Simulation summary

DFT-r2SCAN predicts that CuSeF (Pmn2_1, orthorhombic) has an energy above hull of 145 meV/atom, a cohesive energy of 3.27 eV/atom, a states at Fermi level of 0.30 per eV per atom, an unenhanced Sommerfeld coefficient of 2.10 mJ/(mol K²) and a density of 5.91 g/cm³.